Computed values

Within r²SCAN, La4PdSi3 (space group Pmm2) is found to have a volume of 26.1 Å³ per atom.
Ba2Ag3In5 (space group Ibam) was studied in r²SCAN, where its field gradient Vzz (Ba) equals 3.08 ×10²¹ V/m², its field gradient's asymmetry (Ba) equals 0.04, its quadrupole coupling size (Ba) equals 17.6 MHz and its highest NQR line (Ba) equals 8.78 MHz.
Within r2SCAN+rVV10 with HSE06 band edges, 1L-CdI2/1L-GaSe (remark: this method failed a lab check: barrier for holes) is found to have a hole barrier from the lower sheet into the upper of 0.330 eV.
MgMnPd14 (space group P4/mmm) was studied in r²SCAN, where its magnetisation equals 0.37 T and its spin polarisation at Fermi level equals -30 %.
Within AMSET without the carriers' screening of phonons (r2SCAN's bands fitted to HSE06's, with spin-orbit coupling), NaHgCdInTe4 (space group I-4) (temperature: 600, bands: hse06, carriers: holes, doping: 19) is found to have a mobility of holes at 600 K by AMSET of 11 cm²/(V s), a mobility of holes at 600 K by AMSET along the second-best axis of 10 cm²/(V s), a share of polar phonons in the pure crystal's scattering of holes at 600 K of 97 %, a rate at which polar phonons scatter holes in the pure crystal at 600 K of 213.2 per ps, a mobility with 10¹⁹ holes per cm³ at 600 K by AMSET of 10 cm²/(V s) and a conductivity with 10¹⁹ holes per cm³ at 600 K by AMSET of 16 S/cm.
Lu2B (space group Fm-3m) was studied in SevenNet-l3i5 (machine-learned potential), where its elastic constant C44 equals 52.79 GPa, its Poisson's ratio (Hill average) equals 0.345, its longitudinal speed of sound in a polycrystal equals 3.598 km/s, its transverse speed of sound in a polycrystal equals 1.749 km/s and its elastic Debye temperature equals 213.7 K.
Within r²SCAN, ZrNi4Ga (space group F-43m) is found to have a states at the Fermi level of 0.81 per eV per atom.
Within r²SCAN, Y2Ga3Al3 (space group R-3m) is found to have a bulk modulus of 72 GPa.
The (100) surface of Mg2HgZnSe4 (space group I-42m) (8.9 Å film) was studied in HSE, where its surface ionization energy equals 5.99 eV.
Within r2SCAN+U, Ba3Np2VO9 (space group Cc) is found to have a magnetisation of 0.050 T.
ScMg (space group P4/nmm) was studied in r²SCAN, where its states at the Fermi level per eV per atom of its element (Sc 3d) equals 0.79.
Within HSE, Pb4LuSb3O13 (space group R3m) is found to have a calculated least direct gap of 3.06 eV, a calculated band gap with spin-orbit coupling of 2.34 eV and a calculated least direct gap with spin-orbit coupling of 2.93 eV.
Tl3NbSe4 (space group I-43m) was studied in HSE, where its electronic permittivity equals 7.51, its refractive index equals 2.74, its birefringence equals 0.000, its reflectance below the gap equals 0.216 and its electronic polarisability equals 39.6 Å³ per formula unit.
Y3Ag2Al (space group P4/mmm) was studied in GGA-PBEsol, where its formation energy equals -0.38 eV per atom.
Within r²SCAN, C7H4O2SZn (space group C2/c) is found to have a r2SCAN gap without the coupling of 2.95 eV.
CoVTe4 (space group P2/m) was studied in r2SCAN+rVV10, where its plasma frequency equals 2.70 eV, its rms Fermi velocity equals 3.24 ×10⁵ m/s, its resistivity times mean free path equals 24.5 ×10⁻¹⁶ Ω m², its lowest plasma frequency equals 1.57 eV, its highest plasma frequency equals 3.29 eV and its resistivity times mean free path along best axis equals 17.5 ×10⁻¹⁶ Ω m².
TlBa2PrCu2O7 (space group P4/mmm) was studied in r2SCAN+U, where its electrons per atom (filled shells, Tl 6s) equals 1.0, its band centre from the valence band top (filled shells, Tl 6s) equals -5.05 eV, its electrons per atom (filled shells, Tl 6p) equals 0.8, its band centre from the valence band top (filled shells, Tl 6p) equals -2.09 eV, its electrons per atom (filled shells, Ba 5p) equals 5.9 and its band centre from the valence band top (filled shells, Ba 5p) equals -10.56 eV.
Within r²SCAN, Ca2NiRhSn2 (space group Pmc2_1) is found to have a mean Bader charge (Ca) of 1.36 e, a mean Bader charge (Ni) of -0.78 e, a mean Bader charge (Rh) of -1.26 e and a mean Bader charge (Sn) of -0.34 e.
Within r2SCAN+rVV10, cubic LiBr(100) on cubic AlAs(110) is found to have a work of separation of 0.409 J/m², a shortest distance across of 2.48 Å and an interface dipole of -1.75 eV.
NaCaCl3 (space group R3c) was studied in MACE-MPA-0 (machine-learned potential), where its elastic constant C44 equals 12.51 GPa, its highest zone-centre vibration of the computed cell equals 223.5 cm⁻¹, its Poisson's ratio (Hill average) equals 0.302, its longitudinal speed of sound in a polycrystal equals 4.291 km/s, its transverse speed of sound in a polycrystal equals 2.286 km/s and its elastic Debye temperature equals 252.2 K.
Within r2SCAN+rVV10, caesium auride oxide (space group P6_3/mmc) is found to have a vibrational free energy (50 K) of 13 meV/atom, a vibrational free energy (100 K) of 1 meV/atom, a vibrational free energy (200 K) of -39 meV/atom, a vibrational free energy (298 K) of -90 meV/atom, a vibrational free energy (600 K) of -291 meV/atom and a vibrational free energy (1000 K) of -617 meV/atom.
YInSe3 (space group P2_1/m) was studied in r²SCAN, where its mean electron effective mass equals 0.27 electron masses.
CaMnFeHfO6 (space group P2_1) was studied in r²SCAN, where its largest atomic moment equals 3.80 μB, its magnetisation equals 0.00 T and its lead of parallel spins over the best other order equals -115 meV per magnetic atom.
Within r2SCAN+rVV10, Ag2BiGeO5 (space group P-1) is found to have a calculated least direct gap of 0.74 eV.